crystal & space group & system & theory & result \\
\hline
SrPbSn2O6 & R3 & +0.8% uniaxial strain along [0001] & SevenNet-0 (machine-learned potential) & energy relative to the unstrained structure 0.196 meV/atom; applied uniaxial stress (σ > 0 for tension) 0.501 GPa \\
scrutinyite (PbO$_{2}$) & - & +3.6% shear strain between [001] and [100] & PET-MAD-S 1.6 (machine-learned potential) & energy relative to the unstrained structure 2.971 meV/atom; shear stress σ$_{s}$ 1.931 GPa \\
NbN & I4$_{1}$md & +1.2% biaxial strain in the (001) plane & CHGNet 0.3.0+D3(BJ) (machine-learned potential) & energy relative to the unstrained structure 3.651 meV/atom; ⟨σ$_{∥}$⟩ (tension positive) 4.078 GPa \\
ZnSrO$_{2}$ & R$\bar{3}$m & -2% biaxial strain in the (10-10) plane & r²SCAN & energy relative to the unstrained structure 6.739 meV/atom; ⟨σ$_{∥}$⟩ (tension positive) -2.899 GPa \\